Simulation summary

B4FePd3 [Pmm2, #25], uud state by DFT (PBEsol) => net magnetic moment μ 0.0 Bohr magnetons per atom
Sr17LaCoTi6Ge2O36 [I4mm] by r2SCAN meta-GGA => net magnetic moment μ 0.0 Bohr magnetons per atom
Al3GaV4 [C2/m, #12] by r2SCAN meta-GGA => net magnetic moment μ 0.0 Bohr magnetons per atom
Cl3LiS3Ti2 [P-31m, #162] by rev-vdW-DF2 => net magnetic moment μ 0.0 Bohr magnetons per atom